{"compound": "HgMg₃O₄", "space_group": "P6̄m2", "method": "BEEF-vdW", "conventional cell volume [Å³]": 108.9, "number of formula units Z": 1}
{"compound": "AlB₃N₄", "space_group": "Pmm2", "method": "rev-vdW-DF2", "volume of the conventional unit cell (Z = 1) [Å³]": 82.92}
{"compound": "W₃NbS₈", "space_group": "Imm2", "method": "r²SCAN+D3(BJ)", "unit cell volume [Å³]": 437.2, "number of formula units Z": 2}
{"compound": "IrLa₂", "space_group": "P3̄m1", "method": "PET-OMAD-S (machine-learned potential)", "remark": "doubtful: it relaxed to a cell whose proportions differ from the given one's by over 8%", "conventional cell volume [Å³]": 94.50, "number of formula units Z": 1}
{"compound": "AlMgLuCaLi₂N₄", "space_group": "P2₁/c", "method": "PBE0", "unit cell volume (40 atoms) [Å³]": 450.4, "volume per atom [Å³]": 11.26}
{"compound": "Pb₃Y₄Si₅", "space_group": "C2", "method": "optPBE-vdW", "unit-cell volume (24 atoms) [Å³]": 597.6, "volume per atom [Å³]": 24.90}
{"compound": "PdFeRe", "space_group": "P3m1", "method": "DFT-HSE06", "remark": "not the ground state; doubtful", "unit-cell volume (3 atoms) [Å³]": 39.58}
{"compound": "GaIn₃N₄", "space_group": "Cm", "method": "SevenNet-l3i5 (machine-learned potential)", "conventional cell volume [Å³]": 477.1, "number of atoms in the cell": 32, "volume per atom [Å³]": 14.91}
{"compound": "SnIrRhHf", "space_group": "F4̄3m", "method": "DFT-r2SCAN", "unit-cell volume (16 atoms) [Å³]": 271.8, "volume per atom [Å³]": 16.99}
{"compound": "La₂SeS", "space_group": "R3̄m", "method": "DFT-r2SCAN", "unit cell volume (hexagonal axes) [Å³]": 324.1, "number of formula units Z": 3, "volume per atom [Å³]": 27.01}
{"compound": "W₃Mo₅", "space_group": "P4/mmm", "method": "DFT-PBEsol", "cell volume V [Å³]": 123.7, "number of formula units Z": 1}
{"compound": "UPa₃N₆", "space_group": "P3m1", "method": "DFT-PBE", "volume of the unit cell (10 atoms) [Å³]": 143.2}
{"compound": "Nb₇Ta₂", "space_group": "C2/m", "method": "DFT-PBEsol", "cell volume [Å³]": 316.0, "number of formula units Z": 2}
{"compound": "V₂CaO₄", "space_group": "Fddd", "method": "r²SCAN+U", "unit cell volume (56 atoms) [Å³]": 672.6, "volume per atom [Å³]": 12.01}
{"compound": "Rb2MoBr5I", "space_group": "I4mm", "method": "SevenNet-l3i5 (machine-learned potential)", "unit cell volume (Z = 2) [Å³]": 656.2}
{"compound": "PbCdTe₂", "space_group": "P4/mmm", "method": "optB88-vdW", "volume of the conventional unit cell (4 atoms) [Å³]": 128.0, "volume per atom [Å³]": 32.00}
{"compound": "PbLiBr₃", "space_group": "Pnma", "method": "r²SCAN+rVV10", "cell volume (Z = 4) [Å³]": 527.0}
{"compound": "CdHgSTe", "space_group": "R3m", "method": "PET-OMat-S (machine-learned potential)", "conventional cell volume (hexagonal axes) [Å³]": 376.6, "number of formula units Z": 3, "volume per atom [Å³]": 31.39}
{"compound": "YAlO₃", "space_group": "P3m1", "method": "SevenNet-0 (machine-learned potential)", "unit cell volume (5 atoms) [Å³]": 64.23}
{"compound": "InZnY₂", "space_group": "Amm2", "method": "DFT-PBEsol", "unit cell volume [Å³]": 197.0, "number of atoms in the cell": 8, "volume per atom [Å³]": 24.63}
{"compound": "Sn₂AgNi₂Pd", "space_group": "Cmmm", "method": "DFT-HSE06", "unit cell volume [Å³]": 214.6, "number of atoms in the cell": 12}
{"compound": "CuCrNb₄B₄", "space_group": "P4/m", "method": "PET-OMat-S (machine-learned potential)", "unit cell volume [Å³]": 116.3, "number of atoms in the cell": 10}
{"compound": "In₂CaAs₂", "space_group": "P6₃/mmc", "method": "DFT-r2SCAN", "volume of the conventional unit cell [Å³]": 268.3, "number of atoms in the cell": 10}
{"compound": "BSiPN₄", "space_group": "R3", "method": "DFT-HSE06", "volume of the unit cell (hexagonal axes, 21 atoms) [Å³]": 245.3, "volume per atom [Å³]": 11.68}
{"compound": "Sn₄Ag₃Ni₅Zr₄", "space_group": "P4̄3m", "method": "DFT-PBEsol", "conventional cell volume (Z = 1) [Å³]": 265.6}
{"compound": "Pb4SSeTe2", "space_group": "Imma", "method": "PET-OMAD-S (machine-learned potential)", "volume of the unit cell (32 atoms) [Å³]": 964.4}
{"compound": "Pd₃Ni₅", "space_group": "R3̄m", "method": "DFT-r2SCAN", "unit cell volume (hexagonal axes) [Å³]": 596.6, "number of formula units Z": 6}
{"compound": "Ba4GeP", "space_group": "P4/mmm", "method": "DFT-PBEsol", "volume of the conventional unit cell [Å³]": 229.1, "number of formula units Z": 1, "volume per atom [Å³]": 38.19}
{"compound": "CaCs₂F₄", "space_group": "I4/mmm", "method": "r²SCAN+rVV10", "unit-cell volume [Å³]": 292.9, "number of atoms in the cell": 14, "volume per atom [Å³]": 20.92}
{"compound": "fcc Cu", "method": "DFT-PBEsol", "cell volume V (4 atoms) [Å³]": 45.03}
{"compound": "Mn₂BiTiO₆", "space_group": "R3", "method": "PET-OMat-S (machine-learned potential)", "cell volume (hexagonal axes, Z = 3) [Å³]": 370.4}
{"compound": "hexagonal HfB₂", "method": "DFT-PBEsol", "volume of the conventional unit cell [Å³]": 29.29, "number of formula units Z": 1}